Calculations on the (101) surface of In2Co (space group #140) (film thickness 10.5 Å) with DFT-HSE06 yield a computed band-gap energy of 0.00 eV.
Calculations on P4/mcc TaTe4(100) on Pnma YCuS2(100) with r²SCAN+rVV10 yield a minimum interfacial distance of 3.15 Å and an interface dipole barrier of -0.51 eV.
With r²SCAN+rVV10, we obtain for single-layer PtSe2/ZrN (100) an unrelaxed separation energy per unit area of 1.621 J m⁻², a sheet-to-surface distance of 2.782 Å, a WF of the contact of 2.173 eV and a vacuum level change (sheet-covered minus bare surface) of 2.514 eV.
Calculations on L12 HfIr3 (100) covered by cubic Ti2C (100) with r²SCAN+rVV10 yield an ideal work of separation of 4.91 J m⁻², a minimum interfacial distance of 2.05 Å and a work function difference (Ti2C minus HfIr3) of -1.35 eV.